Computed values

ZnInF4 (P1) by DFT-r2SCAN => unit-cell volume (12 atoms) 149.3 Å³
Mg5PdIn (P4/mmm) by DFT-r2SCAN => cell volume 147.1 Å³, number of formula units Z 1
TiZrSn2Bi2 (P4mm) by DFT-PBEsol => conventional cell volume 140.3 Å³, number of atoms in the cell 6, volume per atom 23.39 Å³
MgLu2IrO6 (R-3) by SevenNet-l3i5 (machine-learned potential) => unit cell volume (hexagonal axes) 362.3 Å³, number of formula units Z 3, volume per atom 12.08 Å³
ZnCdOS (Cc) by SG4 => volume of the conventional unit cell (16 atoms) 277.8 Å³
K3NaPu2O9 (P-3m1) by DFT-r2SCAN => volume of the conventional unit cell (15 atoms) 228.9 Å³
Pt3Se4 (R-3m) by DFT-r2SCAN => volume of the unit cell (hexagonal axes, Z = 3) 435.8 Å³
cubic calcium fluoride by DFT-r2SCAN => unit cell volume 160.9 Å³, number of atoms in the cell 12, volume per atom 13.41 Å³
CaZnSn (C2/m) by WC => conventional cell volume (12 atoms) 278.5 Å³
MgZnTe2 (P3m1) by DFT-PBEsol => unit cell volume 122.5 Å³, number of formula units Z 1
MgVCrCuZnSn (Cmcm) by DFT-r2SCAN => unit cell volume 783.8 Å³, number of formula units Z 8, volume per atom 16.33 Å³
K8Pb3SnCl16 (C2/m) by r2SCAN+rVV10 => unit-cell volume (Z = 2) 1701 Å³